Computed values

## Ac1 Bi1 Ca2 O6 (space group #146)
DFT-HSE06 results
computed direct band gap: 3.79 eV
computed SOC-corrected band gap: 3.20 eV
computed Eg^dir (with SOC): 3.71 eV

## BeCd5S6 (space group P3m1)
DFT-r2SCAN results
directionally averaged hole effective mass (harmonic mean): 0.494 m₀

## Pt2 Sc1 Zn2 (space group #11)
DFT-r2SCAN results
electric field gradient Vzz at Sc: 1.15 ×10²¹ V/m²
EFG asymmetry (Sc): 0.63
absolute value of the nuclear quadrupole coupling constant of scandium: 6.13 MHz
highest zero-field quadrupole resonance frequency of the Sc nuclei: 1.26 MHz

## Au1 Mo1 Zr2 (space group #225), (001)-plane biaxial strain: +2%
HISS results
computed energy gap: 0.0 eV

## Bi6 Mg1 Nb3 O18 (space group #1)
DFT-r2SCAN results
linear pressure coefficient of Eg: -50.4 meV/GPa
computed ∂Eg/∂(ln V): 3.52 eV
computed dE_g^dir/d ln V: 2.62 eV
bulk modulus under hydrostatic loading: 69.8 GPa

## Fe2 Ga8 Pr1 (space group #55)
DFT-r2SCAN results
net non-4f magnetic moment: 0.00 μB per formula unit

## Ca1 O4 W1 (space group #15), rhenium atom occupying a tungsten lattice site, 1/4 substitution
DFT-PBEsol results
remark: doubtful: the result may have an error that comes from the set-up or the analysis
largest on-site spin moment: 0.396 μB

## P1 S3 Sc8 Te4 (space group #166)
DFT-r2SCAN results
shear modulus: 52.0 GPa
elastic modulus (E): 129 GPa
transverse contraction ratio: 0.24
density ρ: 4.82 g cm⁻³
bulk modulus under hydrostatic loading: 83.6 GPa
universal elastic anisotropy (AU): 0.54

## Be1 S2 Se1 Zn2 (space group #119)
DFT-PBEsol results
atomic volume: 18 A^3/atom

## Ag1 Lu1 P2 S6 (space group #163)
DFT-r2SCAN results
non-SOC r2SCAN band gap: 2.57 eV

## Li1 O5 S2 Ti2 Y2 (space group #71)
DFT-r2SCAN results
imaginary part of the dielectric constant due to interband transitions at 3 eV: 1.1
imaginary part of the dielectric constant due to interband transitions at 5 eV: 5.5

## C16H12F4N2O3S (space group #2)
r2SCAN+rVV10 results
distance to the convex hull: 273 meV/atom
cohesive energy per atom: 5.05 eV/atom
density ρ: 1.71 g cm⁻³

## Be2 Cs1 H2 P1 (space group #63)
DFT-r2SCAN results
E(VB) − E(VB−1): 0.14 eV

## ordered Mg0.8Hg0.2O (space group #87)
SevenNet-0 (machine-learned potential) results
E_form: -2.2 eV/atom

## marcasite-type FeP2 (space group Pnnm), Si on P's site
r2SCAN with HSE06 band edges results
PL band width W(300 K) for electron capture by the 0 state: 0.23 eV

## Al1 Ta2 Zn3 (space group #194)
DFT-r2SCAN results
incompressibility: 169 GPa

## S2 Sb2 Sn1 Te2 (space group #160), uniaxially strained by +0.8% along [1-100]
rVV10 results
ΔE vs. the undeformed cell: 0.302 meV/atom
uniaxial stress (+ tensile, − compressive): 0.408 GPa

## S1 Zr2 (space group #58)
DFT-PBEsol results
superconducting pairing gap: 0.041 meV
London magnetic penetration depth: 120 nm
superconducting coherence length: 750 nm
renormalized Sommerfeld coefficient γ0(1 + λep): 5.9 mJ/(K² mol of formula units)
spin-summed Fermi-level DOS: 0.60 per eV per atom
plasma frequency: 1.9 eV

## Bi1 Na2 S4 Sb1 (space group #10)
DFT-r2SCAN results
atomic volume: 23 A^3/atom

## a-As–Sb–Te–Se (17 at.% As, 27 at.% Sb, 50 at.% Te and 6 at.% Se)
r2SCAN+rVV10 results
remark: a learned potential made the glass
density ρ: 5.66 g cm⁻³

## Al2 B1 Ga1 N4 (space group #82)
DFT (LDA) results
E_form: -1.2 eV/atom

## As4 Se8 Si1 (space group #216), hole carriers
r2SCAN + SOC results
remark: The undoped crystal's own electrons and holes change the coefficient by 10 μV/K or more up to 10¹⁸ per cm³ at 600 K and up to 10¹⁹ at 900 K, and the second set's often at heavier doping and lower temperature too. Those values, of which some even have their sign reversed, hang on the gap, and on giving electrons and holes the same relaxation time. r2SCAN usually makes a gap too narrow. HSE06 gives these bands a gap of 0.98 eV
Seebeck coefficient at 900 K and a carrier concentration of 1e+18 cm⁻³: -62 μV/K
Seebeck coefficient at 900 K and a carrier concentration of 1e+19 cm⁻³: 413 μV/K
Seebeck coefficient at 900 K and a carrier concentration of 1e+20 cm⁻³: 322 μV/K
Seebeck coefficient at 900 K and a carrier concentration of 1e+21 cm⁻³: 134 μV/K

## a-In–Se (13 at.% In and 87 at.% Se)
r2SCAN+rVV10 results
remark: a learned potential made the glass
average Born effective charge of In: 2.91 e
average Born effective charge of Se: -0.43 e

## Ba1 K4 S8 V2 (space group #72)
r2SCAN+rVV10 results
ω_max: 537 1/cm
highest zone-centre LO frequency: 536 1/cm
mean phonon frequency: 189 1/cm
ΘD from the first moment of the phonon DOS: 362 K
largest gap in the phonon spectrum: 203 1/cm
E_ZPE: 35.1 meV/atom

## Ag1 Cs2 I1 (space group #63)
DFT-HSE06 results
computed SOC-corrected band gap: 0.00 eV

## Cu1 Hg1 Na1 S4 Si1 (space group #82)
HISS results
computed energy gap: 2.4 eV

## NaSrSb (space group P-62m)
DFT-HSE06 results
computed energy gap: 1.6 eV

## Co1 Ni1 Pt1 Si6 (space group #156), neutral missing nickel atom, 36-atom supercell, referenced to the pure elements
DFT-PBEsol results
E_f: 2.8 eV

## Bi2 S2 Se1 (space group #166), uniaxially strained by +0.8% along [1-100]
rev-vdW-DF2 results
atomic volume: 28 A^3/atom

## Mg3 Mn1 O4 (space group #47), (010)-plane biaxial strain: -0.8%
DFT-r2SCAN results
largest on-site spin moment: 4.297 μB
μ_orb of the most magnetic element: 0.002 μB
ΔE vs. the undeformed cell: 1.223 meV/atom
average in-plane normal stress (+ tensile, − compressive): -2.575 GPa

## Hg2 S3 Zn1 (space group #44)
a fit to the RPA's screening (on r2SCAN's bands) results
inverse screening length: 1.23 Å⁻¹

## Li8 O6 Pb1 (space group #148), n-type conduction
r2SCAN + SOC results
maximum S²σ/τ at 300 K: 3.4 ×10¹⁰ W/(m K² s)
maximum S²σ/τ at 600 K: 8.8 ×10¹⁰ W/(m K² s)
maximum S²σ/τ at 900 K: 15 ×10¹⁰ W/(m K² s)